Simulation summary

1. alpha-quartz SiO2, (B_Si + B_Si) complex: hybrid DFT (HSE06) (remark: the host may rearrange around B_Si–B_Si(0)) binding energy ((B_Si-B_Si)⁰ formed from B_Si⁰ + B_Si⁰, energy released on pairing) 2.01 eV
2. Pd8BAs2 (C2/m): DFT (r2SCAN) partial DOS of Pd 4d states at EF per eV and Pd atom 0.27, partial DOS of B 2p states at EF per eV and B atom 0.26, partial DOS of As 4s states at EF per eV and As atom 0.078, partial DOS of As 4p states at EF per eV and As atom 0.38
3. Hf3Co2NiGa3 (P-62m): DFT (r2SCAN) antiferromagnetic-to-paramagnetic transition temperature 274 K, mean-field critical temperature 405 K
4. TiNi5 (Cmmm): DFT (r2SCAN) V/N 11.1 Å³ per atom
5. Mg2Ag (P-62m): DFT (r2SCAN) ρ × λ (worst axis) 14.3 ×10⁻¹⁶ Ω m²
6. Co2OsGe2As4 (P21/c): DFT (r2SCAN) V/N 15.8 Å³ per atom
7. Sr3Pd8In (R3m): DFT (r2SCAN) bulk elastic modulus 96 GPa
8. Fe3(SO4)2(OH)5·2H2O (P1): r²SCAN+U+rVV10 bulk-to-shear modulus ratio 1.32, longitudinal wave velocity 5.70 km s⁻¹, transverse sound velocity 3.50 km s⁻¹, vm 3.86 km s⁻¹, Debye characteristic temperature 551 K, amorphous limit of the lattice thermal conductivity 1.6 W/mK
9. Bi4Mg(P2O7)4 (P1): DFT (r2SCAN) average QTAIM atomic volume of Bi 17.5 Å³, average QTAIM atomic volume of Mg 5.1 Å³, average QTAIM atomic volume of P 2.9 Å³, average QTAIM atomic volume of O 17.1 Å³
10. δ-WN (P-6m2), dilute Ge solute: DFT (r2SCAN) (remark: it replaces W; with a chemical potential of 0.0 eV for the replaced atom) solution energy relative to the elemental solute 1.28 eV
11. C15H13NO5S (P-1): r²SCAN + spin-orbit coupling valence-band spin splitting 0.00 meV, valence-band spin-splitting coefficient α 0.00 eV Å, spin splitting of the conduction band 0.00 meV, linear spin-splitting coefficient of the conduction band 0.00 eV Å
12. Zr6CoGe2 (P-62m): DFT (r2SCAN) magnetisation μ0M 0.062 T, degree of spin polarisation at the Fermi energy -12 %
13. LiBaYCl6 (P-31c): r²SCAN+rVV10 EFG Vzz (Li) -0.017 ×10²¹ V/m², (Vxx − Vyy)/Vzz at the Li site 0.00, magnitude of e²qQ/h at the Li site 0.016 MHz, highest Li NQR frequency 0.008 MHz, EFG Vzz (Ba) -1.70 ×10²¹ V/m², (Vxx − Vyy)/Vzz at the Ba site 0.00
14. Zr4CuO2 (Cmcm), (100) facet, terminated by Zr4CuO2 over Zr4CuO2: DFT (r2SCAN) E_surf 1.86 J m-2
15. V2RuB2 (P4/mbm): DFT (r2SCAN) average QTAIM atomic volume of V 8.3 Å³, average QTAIM atomic volume of Ru 15.0 Å³, average QTAIM atomic volume of B 9.0 Å³
16. GeAsS (Pnna), mobile electrons: r²SCAN + spin-orbit coupling peak thermoelectric power factor per relaxation time at 300 K 15 ×10¹⁰ W/(m K² s), peak thermoelectric power factor per relaxation time at 600 K 34 ×10¹⁰ W/(m K² s), peak thermoelectric power factor per relaxation time at 900 K 44 ×10¹⁰ W/(m K² s)
17. Rb2USe3S (Immm): hybrid DFT (HSE06) calculated smallest direct gap 0.98 eV, calculated fundamental gap including spin–orbit effects 0.58 eV, calculated minimum direct band gap with spin-orbit coupling 0.58 eV
18. Mg3ZnO4 (R-3m), mobile electrons: HSE06 + spin-orbit coupling peak thermoelectric power factor per relaxation time at 300 K 2.5 ×10¹⁰ W/(m K² s), peak thermoelectric power factor per relaxation time at 600 K 6.8 ×10¹⁰ W/(m K² s), peak thermoelectric power factor per relaxation time at 900 K 12 ×10¹⁰ W/(m K² s)
19. NaLiPuO3 (P21/m): DFT (r2SCAN) E_hull 82 meV per atom, E_coh per atom 5.01 eV per atom, ρ 6.73 g/cm^3, formation energy E_f calculated with spin–orbit coupling (SOC) -2.630 eV per atom
20. InGa4P3Sb2 (Imm2), +1.6% uniaxial strain along [001]: SevenNet-0 (machine-learned potential) E_strain 0.981 meV per atom, stress along the uniaxial loading direction (positive for tension) 0.786 GPa
21. Cu2Au3Zn3 (P-62m): DFT (r2SCAN) shear modulus G 41.1 GPa, E 111 GPa, Poisson coefficient 0.36, ρ 12.4 g/cm^3, incompressibility K 128 GPa, elastic anisotropy (universal index) 0.33
22. MgRh2AgB (P4/mmm): DFT (PBEsol) elastic stiffness coefficient c33 300.9 GPa, elastic stiffness coefficient c44 28.97 GPa, directionally averaged bare plasma frequency 2.180 eV, in-plane Drude plasma frequency 2.198 eV, Drude plasma frequency for light polarized along c 2.144 eV, directionally averaged resistivity–mean free path product 51.69 10⁻¹⁶ Ω m²
23. ZrTiS6 (Pm), temp. 600 K: r²SCAN+rVV10 heat-carrier mean free path (median) 16 nm, median phonon group velocity (heat-carrying modes) 2.9 km s⁻¹, median phonon scattering time for heat-carrying modes 4.9 ps
24. Na2CdCl4 (Pbam): r²SCAN shifted to the HSE06 gap long-wavelength refractive index 1.70, high-frequency dielectric constant 2.90, index of refraction at 589 nm 1.73, zero-frequency electronic birefringence Δn(0) 0.007, refractive-index anisotropy at 589 nm 0.008, Vd 40
25. Na2InAlSeS3 (P1): PET-OMat-S (machine-learned potential) ΔHf -1.03 eV per atom
26. NaGaO2 (R-3m): DFT (r2SCAN) bulk-to-shear modulus ratio 1.62, longitudinal wave velocity 7.01 km s⁻¹, transverse sound velocity 4.08 km s⁻¹, vm 4.53 km s⁻¹, Debye characteristic temperature 621 K, amorphous limit of the lattice thermal conductivity 1.8 W/mK
27. Pt3In2P2 (R-3m): r²SCAN+rVV10 magnetic moment per atom 0.00 μ_B/atom
28. Sn3GeS4 (Pm): r²SCAN+rVV10 in-plane effective electron mass m*e,∥ 0.27 m0, n-type DOS effective mass 0.56 m0, effective conduction band density of states (300 K) 1.1e+19 cm^-3, energy separation to the next conduction band 0.62 eV, effective mass of holes 0.53 m0, hole mass mh along the layers 0.38 m0
29. ScTiCoNi (F-43m): DFT (r2SCAN) average QTAIM charge of Sc 1.49 e, average QTAIM charge of Ti 1.26 e, average QTAIM charge of Co -1.31 e, average QTAIM charge of Ni -1.45 e
30. Hf2Ni2Cu (Immm): DFT (r2SCAN) EFG Vzz (Hf) -2.44 ×10²¹ V/m², (Vxx − Vyy)/Vzz at the Hf site 0.24, magnitude of e²qQ/h at the Hf site 199 MHz, highest Hf NQR frequency 42.4 MHz, EFG Vzz (Ni) 4.78 ×10²¹ V/m², (Vxx − Vyy)/Vzz at the Ni site 0.38
31. LuPu2O4 (Fd-3m): DFT (r2SCAN) oxygen site moment -0.04 μB
32. Y3IrGa3 (C2/m): DFT (r2SCAN) ΔHf -0.84 eV per atom